Simulation summary

CdSiAs₂ [No. 33] | derived from a search for surface states (r2SCAN) (remark: may differ on a face or cut of like energy) | surface-to-bulk band gap ratio (semilocal DFT): 93 %
sodium strontium aluminum hydride NaSrAlH₆ [No. 216] | r2SCAN | mean net atomic charge of Na from Bader analysis: 0.88 e | mean net atomic charge of Sr from Bader analysis: 1.51 e | mean net atomic charge of Al from Bader analysis: 2.35 e | mean net atomic charge of H from Bader analysis: -0.79 e
yttrium palladium silicide Y₃Pd₂Si₃ [No. 63], n-type carriers | r2SCAN + SOC (remark: The undoped crystal's own electrons and holes change the coefficient by 10 μV/K or more up to 10²¹ per cm³ at 300 K, up to 10²¹ at 600 K and up to 10²¹ at 900 K, and the second set's often at heavier doping and lower temperature too. Those values, of which some even have their sign reversed, hang on the overlap, and on giving electrons and holes the same relaxation time. HSE06 gives these bands no gap) | Seebeck coefficient (1e+18 cm⁻³ doping, 300 K): 4 uV/K | Seebeck coefficient (1e+19 cm⁻³ doping, 300 K): 4 uV/K | Seebeck coefficient (1e+20 cm⁻³ doping, 300 K): 4 uV/K
thorium technetium carbide ThTc₃C [No. 221] | Meep, on r2SCAN+rVV10 | wire-grid polarizer extinction ratio at 365 nm: 59.1 dB | WGP transmittance at 365 nm: 59 %
Ge₂As₂Se₅ [No. 164], n-type carriers | HSE06 + SOC | largest ratio of power factor to scattering time at 900 K: 90 ×10¹⁰ W/(m K² s)
SmCo(SeO₃)₂Cl [No. 2] | r2SCAN+U | 300 K effective density of valence-band states NV: 8.6e+20 cm⁻³ | separation of the two highest valence bands in the VBM spin channel: 0.01 eV | absolute VBM↑–VBM↓ separation: 0.07 eV
intermetallic Mn₃RhAl₄ [No. 10] | r2SCAN | rigidity modulus: 65.2 GPa | Young's modulus (Y): 163 GPa | lateral contraction ratio ν: 0.25 | crystallographic density Dx: 5.71 g cm⁻³ | bulk modulus B: 107 GPa | universal anisotropy factor AU: 4.4
intermetallic PdCu₄ [No. 71] | r2SCAN | density of states N(E) averaged over approximately EF ± 0.2 eV: 0.299 states/eV per atom | G_VRH: 50.17 GPa | Hill-averaged Young's modulus: 136.8 GPa | Poisson's ratio (Voigt–Reuss–Hill average): 0.363 | aggregate compressional wave velocity VP: 4.883 km/s | transverse elastic wave velocity in the polycrystal: 2.261 km/s
lanthanum bismuth manganese oxide LaBi₃Mn₄O₁₂ [No. 6] | r2SCAN+U | absolute value of the spin moment μS at the Mn site (SOC included): 3.38 μ_B | net μ_spin (SOC): 15.98 μB per formula unit
cubic ScF₃ | r2SCAN | first-neighbor distance r(Sc–F): 2.01 angstrom
copper cadmium chloride Cu₂CdCl₄ [No. 111] | r2SCAN | basal-plane hole effective mass: 2.9 m₀ | c-axis hole effective mass: 9.6 m₀
NbTaW2Mo4 [P4/mmm] | PET-MAD-S 1.6 (machine-learned potential) | bulk modulus B: 188 GPa
Ca₂Mg(CO₃)₃ [No. 159] | r2SCAN | hydrostatic pressure coefficient of the energy gap: 0.8 meV/GPa | theoretical bandgap volume deformation potential αV: -0.07 eV | theoretical volume deformation potential of the minimum direct band gap: -0.23 eV | bulk modulus B: 89.9 GPa
intermetallic Y₂Ru₂In [No. 71] | r2SCAN | L* value: 78 | CIELAB a* (+ red, − green): 0.00 | CIELAB yellow-blue coordinate b*: 1 | C* value in CIELAB color space: 1
rubidium uranium chloride RbUCl₅ [No. 15] | r2SCAN+U | Cl 3p-band center vs. VBM (occupied states): -2.21 eV
manganese titanium oxide MnTiO₃ [No. 161] | r2SCAN+U | hydrostatic pressure coefficient of the energy gap: -17.8 meV/GPa | theoretical bandgap volume deformation potential αV: 3.00 eV | theoretical volume deformation potential of the minimum direct band gap: 2.90 eV | normalized volume derivative of the magnetic moment, (V/M)(dM/dV): 0.07 | bulk modulus B: 169 GPa; vs experiment: bulk modulus 158 GPa (LiNbO3 type, MnTiO3 II)